Calculated properties

Task: estimate the HSE06 result for elpasolite F6K2NaSc.
Answer: theoretical band gap 9.20 eV

Q: What does HSE06+D3(BJ) give for TiZrSe4 (space group P-3m1) (remark: doubtful: the gap is so narrow that the bands may be crossed or inverted)?
A: The theoretical band gap is 0.08 eV.

Q: What does HSE06 give for AsCdO4Rb (space group P21/m, No. 11)?
A: The theoretical band gap is 4.33 eV.

Task: estimate the r2SCAN result for Sc2AgZn16 (space group R3m).
Answer: theoretical band gap 0.00 eV

Q: What does HSE06 give for La5NO2S4 (space group C2/m, No. 12)?
A: The theoretical band gap is 2.27 eV.

Q: What does HSE06+D3(BJ) give for C48H20Cl4 (space group P-1)?
A: The theoretical band gap is 2.72 eV.

Q: What does PBEsol+DMFT give for LaPdSn (space group P-62m) (+4.5% uniaxial strain along [11-20], other dimensions held)?
A: The theoretical band gap is 0.00 eV.

Q: What does r2SCAN give for AcLi3P2 (space group P-3m1, No. 164)?
A: The theoretical band gap is 1.05 eV.

Task: estimate the TASK result for AlBaKMoO6 (space group F-43m, No. 216).
Answer: theoretical band gap 2.42 eV

Q: What does HSE06 give for Cd2Te5Zn3 (space group R3m, No. 160)?
A: The theoretical band gap is 1.71 eV.
In the lab, Cd0.4Zn0.6Te (alloy, zinc blende, F-43m) shows an optical gap of 1.7 eV (film, direct; thermally evaporated, annealed at 400 C in Ar, UV-VIS-NIR spectroscopy).

Q: What does HSEsol give for Cr2Ni (space group Fmmm, No. 69) (using the Nb2Ni cell parameters)?
A: The theoretical band gap is 0.00 eV.

Task: estimate the r²SCANh result for CuMg23W7ReO48 (space group P1).
Answer: theoretical band gap 1.47 eV

Task: estimate the DD-RSH-CAM result for KN3 (space group P4/mmm, No. 123).
Answer: theoretical band gap 7.30 eV

Task: estimate the HISS result for the (001) face of clinopyroxene FeGe2NaO6 (10.5 Å thick film) (remark: not the ground state).
Answer: theoretical band gap 2.64 eV

Task: estimate the r2SCAN result for Nd3CuSiS7 (space group P63) (remark: 4f levels left out).
Answer: theoretical band gap 1.86 eV

Q: What does HSE06 give for HfIn31S32Te16 (space group P1, No. 1)?
A: The theoretical band gap is 0.66 eV.

Task: estimate the HSE06 result for NaNiNpS3 (space group Cmcm, No. 63).
Answer: theoretical band gap 1.39 eV

Q: What does AM05 give for MgO (space group Fm-3m, No. 225) (+2% strain along [001], no Poisson relaxation)?
A: The theoretical band gap is 4.61 eV.
In experiments on unstrained MgO (NaCl type, Fm-3m), the band gap is 8.0 eV.

Task: estimate the HSE06 result for CuHg2AlTe4 (space group Pmn21).
Answer: theoretical band gap 1.01 eV

Q: What does HSE06 give for FeNaO2 (space group P41212, No. 92)?
A: The theoretical band gap is 4.54 eV.

Task: estimate the r2SCAN result for La2Sc3Sn4 (space group P21/c, No. 14).
Answer: theoretical band gap 0.00 eV

Q: What does r2SCAN give for Li4Pd2GaAl (space group P-6m2)?
A: The theoretical band gap is 0.00 eV.

Task: estimate the r²SCAN+rVV10 result for O12Sn5Ti (space group P2/c, No. 13).
Answer: theoretical band gap 2.83 eV

Task: estimate the HSE06 result for CaPdAg4 (space group F-43m) (+1% biaxial strain in the (111) plane).
Answer: theoretical band gap 0.00 eV